First-principles data

Task: estimate the DFT-PBEsol result for NiSc2As [Amm2] (biaxial ε_∥ = -2%, (001) plane).
Answer: near-Fermi-level density of states (DOS, window half-width ≈ 0.2 eV) 0.674 states/eV per atom, mean Fermi velocity ⟨v_F⟩ 2.642 10⁵ m/s, energy difference ΔE with respect to the unstrained lattice 9.690 meV per atom and mean in-plane stress (negative in compression) -4.649 GPa

Task: estimate the DFT-PBEsol result for PbSrAs [Cmcm].
Answer: near-Fermi-level density of states (DOS, window half-width ≈ 0.2 eV) 0.384 states/eV per atom

Q: What does r2SCAN+SOC give for the (001) surface of In2IrLa [Cmcm] (4.1 Å thick)?
A: The near-Fermi-level density of states (DOS, window half-width ≈ 0.2 eV) is 1.301 states/eV per atom.

Q: What does DFT-PBEsol give for Sc6O [P-31m]?
A: The near-Fermi-level density of states (DOS, window half-width ≈ 0.2 eV) is 1.466 states/eV per atom.

Task: estimate the DFT-HSE06 result for MoV2Ge2 [P4/mbm] (biaxial ε_∥ = +2%, (110) plane).
Answer: near-Fermi-level density of states (DOS, window half-width ≈ 0.2 eV) 0.540 states/eV per atom, energy difference ΔE with respect to the unstrained lattice 11.99 meV per atom and mean in-plane stress (negative in compression) 6.570 GPa

Task: estimate the optB88-vdW result for AlAg2 [Cmcm].
Answer: near-Fermi-level density of states (DOS, window half-width ≈ 0.2 eV) 0.278 states/eV per atom

Q: What does DFT (LDA) give for VHf2Si2 [P4/mbm]?
A: The near-Fermi-level density of states (DOS, window half-width ≈ 0.2 eV) is 0.500 states/eV per atom.

Q: What does HSE06+D3(BJ) give for PtV2S6 [C2/m] (+1% uniaxial strain along [010])?
A: The near-Fermi-level density of states (DOS, window half-width ≈ 0.2 eV) is 0.144 states/eV per atom.

Q: What does DFT (LDA) give for TiY3N [Pm-3m] (remark: doubtful)?
A: The near-Fermi-level density of states (DOS, window half-width ≈ 0.2 eV) is 1.375 states/eV per atom and the maximum site-projected spin moment is 1.075 Bohr magnetons.

Q: What does r2SCAN+SOC give for HfZn3Ga3 [R-3m] (-0.5% biaxial strain in the (0001) plane)?
A: The near-Fermi-level density of states (DOS, window half-width ≈ 0.2 eV) is 0.250 states/eV per atom, the energy difference ΔE with respect to the unstrained lattice is 0.640 meV per atom and the mean in-plane stress (negative in compression) is -1.187 GPa.

Task: estimate the rMGGAC result for AgPd4Sr [F-43m].
Answer: near-Fermi-level density of states (DOS, window half-width ≈ 0.2 eV) 0.639 states/eV per atom

Task: estimate the DFT-r2SCAN result for Zr2Hf3N4 [C2/m] (at a pressure of 2.5 GPa).
Answer: near-Fermi-level density of states (DOS, window half-width ≈ 0.2 eV) 0.339 states/eV per atom